DFT results

[a constant relaxation time in r2SCAN with spin-orbit coupling] Ga2GeSe [#122], temperature: 300, doping: 20: n-type Seebeck coefficient S (CRTA, n = 10²⁰ cm⁻³, T = 300 K) = -76 uV/K, p-type Seebeck coefficient S (CRTA, p = 10²⁰ cm⁻³, T = 300 K) = 153 uV/K